Calculated properties

According to r²SCAN+D3(BJ)+SOC, TaFeTeSe₂ (Pm, no. 6) (remark: not the ground state) has a net moment per formula unit of 2.93 μB. At the SCAN+rVV10 level, Ga₂Co₃Fe (Cmmm, no. 65) (remark: another spin order may be lower) shows a net moment per formula unit of 6.02 μB. According to r²SCAN+rVV10, caesium sodium bismuth chloride (I4/m, no. 87) has a net moment per formula unit of 0.00 μB. At the r2SCAN meta-GGA level, IrSnAs (F-43m) shows a net moment per formula unit of 0.00 μB.